crystal & space group & functional & remark & total spin moment per formula unit [μB] \\
\hline
La$_{15}$YSi$_{24}$O$_{72}$ & P1, #1 & r2SCAN & - & 0.00 \\
MgEuLaCu11 & Pmc21 & PBE+U & another spin order may be lower & 7.13 \\
intermetallic MnFeCo$_6$ & P4/mmm, #123 & r2SCAN & - & 17.73 \\
intermetallic MnPt$_7$ & I4/mmm, #139 & N12 & another spin order may be lower & 4.71 \\